MgInAlS4 (Imma, no. 74) | r2SCAN | In 5s orbital occupancy per atom 0.9 | band center ε_5s − E_VBM of occupied In states -6.12 eV | In 5p orbital occupancy per atom 1.6 | Al 3p orbital occupancy per atom 1.5 | S 3p orbital occupancy per atom 4.9 | band center ε_3p − E_VBM of occupied S states -2.13 eV
Ti2V2Ir (I4/mmm, no. 139) | r2SCAN | c-axis resistivity–mean free path product 23.70 10⁻¹⁶ Ω m²
YbPd2Pt (P4/mmm, no. 123), under biaxial strain of +1.6% in the (001) plane | LDA+SOC | mean Fermi speed 0.660 10⁵ m/s | E(ε) − E(0) 4.843 meV atom⁻¹ | mean biaxial stress (tension positive) 3.053 GPa
TlGeRuO6 (P312, no. 149) | r2SCAN | net magnetic moment μ 0.0 Bohr magnetons per atom
HfSi2O6 (C2/c, no. 15) | r2SCAN (remark: without LO-TO splitting) | highest Γ-point phonon frequency 1114 cm⁻¹
Zr4TiSiSb2 (I4/mcm, no. 140) | r2SCAN | shear elastic modulus 66.8 GPa | E-modulus 170 GPa | Poisson coefficient 0.28 | crystal density 7.03 g/cm3 | bulk modulus (K) 127 GPa | A_U 0.32
ordered LuCl1.5I1.5 (P-6, no. 174) | PBEsol (remark: doubtful) | CBM effective mass 0.71 m_0
Er2SiO4Se (Pbcm, no. 57), T/K = 600 | r2SCAN | frequency below which phonons contribute 50% of κ_L in 100 nm grains 68 cm⁻¹ | frequency below which phonons contribute 90% of κ_L in 100 nm grains 384 cm⁻¹
MgB2O4 (C2/c), (100) surface, ending in B over 2 O | r2SCAN | surface energy σ 0.5 J/m^2
serrabrancaite (MnPO4·H2O) | r²SCAN+U | CBM effective mass 20.00 m_0
Tl3BS4 (C2, no. 5) | r²SCAN+rVV10 shifted to the HSE06 gap | refractive index n_b at 589 nm 3.22 | refractive index n at 589 nm for polarisation normal to (100) 3.40 | index of refraction for c-polarized light (589 nm) 3.55
Y8ZnAs3Te4 (R-3m, no. 166) | r²SCAN+rVV10 | unscreened Drude plasma energy 2.41 eV | lowest plasmon energy 15.95 eV | total solar absorptance of an opaque surface 61 % | daylight transmittance of a 10 nm film 57 % | spectral width of the hyperbolic regime 0.00 eV | average interband ε₂ between 800 and 2500 nm 20
(111) Ba2BiIrO6 surface (P-1, no. 2), a half-occupied layer of Bi termination above Ba | r2SCAN | sphere-integrated magnetic moment of the topmost iridium atoms 0.74 μ_B
Nd4O4Se3 (Amm2, no. 38) | r2SCAN | ion-clamped dielectric constant (r²SCAN) 7.41
(110) Ti3AuH3 surface (Pm-3n, no. 223), a half-occupied layer of Au termination above TiH | r2SCAN | work function 4.0 eV
tetragonal perovskite SrZrO3, lithium incorporated on the strontium sublattice (Li_Sr) | r²SCAN with HSE06 band edges (remark: further charges may be stable; The perfect crystal gains by a distortion that a defect or a carrier set off in another calculation, so it is probably unstable at 0 K, and these numbers are for the undistorted form) | number of unpaired electrons (q = +1) 0.00 | number of unpaired electrons (q = 0) 1 | number of unpaired electrons (q = -1) 0.00